crystal & method & remark & result \\
\hline
iridium (111) [Fm3̄m] with a ditantalum nitride (0001) [P3̄1m] overlayer & r2SCAN+rVV10 & - & work of separation 6.90 J m-2; d_min (film–substrate) 2.48 Å; Φ(Ta₂N) − Φ(Ir) -0.75 eV \\
rhodium(III) sulfide (010) [Pbcn] with a SrTa₄O₁₁ (101̄2) [P6₃22] overlayer & r2SCAN+rVV10 & - & work of separation 0.905 J m-2; d_min (film–substrate) 2.11 Å; interface dipole (ID) 0.177 eV \\
P6/mmm NbB2(10-11) on Fm-3m TiN(100) & r2SCAN+rVV10 & - & work of separation 1.85 J m-2; d_min (film–substrate) 2.33 Å; Φ(NbB₂) − Φ(TiN) 1.58 eV \\
magnesium cyanamide (011̄2) [R3̄m] with a lanthanum oxyselenide (011̄1) [P3̄m1] overlayer & r2SCAN+rVV10 & - & work of separation 0.61 J m-2; d_min (film–substrate) 2.04 Å; interface dipole (ID) -0.14 eV \\
Fm-3m KF(100) on P2/c GdTaO4(001) & r2SCAN+rVV10 & - & work of separation 0.867 J m-2; d_min (film–substrate) 2.28 Å; interface dipole (ID) -2.43 eV \\
gallium (010)/yttrium orthovanadate (100) (zircon structure) interface & r2SCAN+rVV10 & this method failed a lab check: a work of adhesion's change between two substrates & work of separation 0.600 J m-2; metal–substrate work of adhesion Wa (not exceeding 2σ_metal) 0.601 J m-2; Young's contact angle 123 deg \\
tin disulfide (0001) [P3̄m1] with a zirconium disulfide (0001) [P3̄m1] overlayer & r2SCAN+rVV10 & - & work of separation 0.298 J m-2; d_min (film–substrate) 3.64 Å; interface dipole (ID) -0.0141 eV \\
I4/mcm Fe2B(101) on P-6m2 WN(0001) & r2SCAN+rVV10 & - & work of separation 5.99 J m-2; d_min (film–substrate) 2.26 Å; Φ(Fe₂B) − Φ(WN) -1.08 eV \\
beryllium aluminate (100) [Pnma] with a MnIr (101) [P4/mmm] overlayer & r2SCAN+rVV10 & this method failed a lab check: work of separation & work of separation 2.47 J m-2 \\
P63/mmc CaIn2P2(10-10) on Pm-3m SrTiO3(110) & r2SCAN+rVV10 & - & work of separation 0.625 J m-2; d_min (film–substrate) 2.18 Å; interface dipole (ID) -0.238 eV \\
Pca21 HfO2(110) on Pna21 LiB3O5(100) & r2SCAN+rVV10 & - & work of separation 1.94 J m-2; d_min (film–substrate) 1.45 Å; interface dipole (ID) -1.20 eV \\
4H silicon carbide (112̄0) with an yttrium dodecaboride (100) [Fm3̄m] overlayer & r2SCAN+rVV10 & this method failed a lab check: work of separation & work of separation 3.88 J m-2 \\
Bi₂TeO₅ (100) [Aem2] with a germanium (100) [Fd3̄m] overlayer & r2SCAN+rVV10 & - & work of separation 0.76 J m-2; d_min (film–substrate) 1.92 Å; interface dipole (ID) 1.38 eV \\
molybdenum disulfide (0001) [P6₃/mmc] with a tin dioxide (101) [P4₂/mnm] overlayer & r2SCAN+rVV10 & - & work of separation 0.435 J m-2; d_min (film–substrate) 2.85 Å; interface dipole (ID) 0.458 eV \\
chromium antimonide (101̄0) [P6₃/mmc] with a FeCo (110) [Pm3̄m] overlayer & r2SCAN+rVV10 & - & work of separation 2.74 J m-2; d_min (film–substrate) 2.50 Å; Φ(FeCo) − Φ(CrSb) -0.02 eV \\
barium orthoplumbate (110) [I4/mmm] with a zirconium silicate (100) [I4₁/amd] overlayer & r2SCAN+rVV10 & - & work of separation 1.66 J m-2; d_min (film–substrate) 1.94 Å; interface dipole (ID) 0.642 eV \\
indium monoselenide (0001) [P6₃/mmc] with a cadmium sulfide (101̄0) [P6₃mc] overlayer & r2SCAN+rVV10 & - & work of separation 0.32 J m-2; d_min (film–substrate) 3.07 Å; interface dipole (ID) 0.64 eV \\
beryllium sulfide (110) [F4̄3m] with an alumina (011̄2) [R3̄c] overlayer & r2SCAN+rVV10 & - & work of separation 1.29 J m-2; d_min (film–substrate) 1.65 Å; interface dipole (ID) -1.83 eV \\
calcium hexafluoroplatinate (011̄2) [R3̄] with a zinc oxide (112̄0) [P6₃mc] overlayer & r2SCAN+rVV10 & - & work of separation 0.923 J m-2; d_min (film–substrate) 2.10 Å; interface dipole (ID) -0.527 eV \\
bilayer LaBr2 & r2SCAN+rVV10 & - & work of separation 0.193 J m-2; shear-mode force constant per unit area 10.6 GPa/nm; vertical gap between the layers' outermost atomic centres 3.090 Å \\
Sr₂Sn (101) [Pnma] with a strontium bismuth tantalate (110) [Cmc2₁] overlayer & r2SCAN+rVV10 & - & work of separation 2.55 J m-2; d_min (film–substrate) 2.21 Å; interface dipole (ID) 0.36 eV \\
Pd₁₆S₇ (110) [I4̄3m] with a tungsten (110) [Im3̄m] overlayer & r2SCAN+rVV10 & - & work of separation 4.28 J m-2; d_min (film–substrate) 2.47 Å; Φ(W) − Φ(Pd₁₆S₇) 0.182 eV \\
aluminum fluoride (0001) [R3̄c] with a copper monotelluride (001) [Pmmn] overlayer & r2SCAN+rVV10 & this method failed a lab check: work of separation & work of separation 0.12 J m-2 \\
rhodium monotelluride (101̄0) [P6₃/mmc] with a tin (100) [I4₁/amd] overlayer & r2SCAN+rVV10 & - & work of separation 1.15 J m-2; d_min (film–substrate) 2.72 Å; Φ(Sn) − Φ(RhTe) -0.631 eV \\
lanthanum oxybromide (001) [P4/nmm] with a silver (100) [Fm3̄m] overlayer, lattice match 2 & r2SCAN+rVV10 & this method failed a lab check: work of separation & work of separation 0.378 J m-2 \\
P4/mmm CoPt(001) on I41/a SrWO4(001) & r2SCAN+rVV10 & this method failed a lab check: work of separation & work of separation 1.15 J m-2 \\
Rh(111) on Li-ended LiAlO2(101) (γ-LiAlO2 structure) & r2SCAN+rVV10 & this method failed a lab check: a work of adhesion's change between two substrates & work of separation 0.86 J m-2; metal–substrate work of adhesion Wa (not exceeding 2σ_metal) 0.86 J m-2; Young's contact angle 133 deg \\
Ge₂ON₂ (100) [Cmc2₁] with a ScAlN₂ (100) [Pmc2₁] [wurtzite (11-20)] overlayer & r2SCAN+rVV10 & - & work of separation 3.59 J m-2; d_min (film–substrate) 1.79 Å; interface dipole (ID) -2.71 eV \\
platinum diphosphide (110) [Pa3̄] with a lanthanum yttrium oxide (100) [Pnma] overlayer & r2SCAN+rVV10 & - & work of separation 1.34 J m-2; d_min (film–substrate) 2.16 Å; interface dipole (ID) -1.22 eV \\
Ti₃InN (100) [Pm3̄m] with a SrNb₄O₆ (001) [P4/mmm] overlayer & r2SCAN+rVV10 & - & work of separation 3.37 J m-2; d_min (film–substrate) 2.00 Å; Φ(SrNb₄O₆) − Φ(Ti₃InN) -0.60 eV \\
rhodium (001)/titanium monosilicide (210) (FeB structure) interface & r2SCAN+rVV10 & this method failed its lab check & work of separation 5.06 J m-2; metal–substrate work of adhesion Wa (not exceeding 2σ_metal) 5.06 J m-2; Young's contact angle 50 deg \\
beryllium selenide (110) [F4̄3m] with a zinc sulfide (110) [F4̄3m] overlayer & r2SCAN+rVV10 & - & work of separation 1.49 J m-2; closest approach of atoms across the junction 2.08 Å; interfacial dipole step Δ_dip -0.15 eV \\